{"formula": "ScAu2AgGa2", "sg": "P-3m1", "case": "zirconium dopant on a scandium site, 1 in 6", "xc": "r2SCAN+SOC", "remark": "doubtful: it includes the strain energy of another functional's geometry", "energy of substitution [eV]": 0.53}
{"formula": "TaNi5", "sg": "F-43m", "case": "iron dopant on a nickel site (16-fold site), 1 in 20", "xc": "LDA", "remark": "doubtful: it includes the strain energy of another functional's geometry", "energy of substitution [eV]": 0.64}
{"formula": "Au", "sg": "C2/m", "case": "Cu substituting for Au (site 2 of 2), 1 in 27", "xc": "MACE-MPA-0 (machine-learned potential)", "energy of substitution [eV]": 0.00}
{"formula": "InSiTe3", "sg": "P-31m", "case": "Bi substituting for In, 1 in 6", "xc": "r²SCAN", "remark": "doubtful: it includes the strain energy of another functional's geometry", "energy of substitution [eV]": 0.46}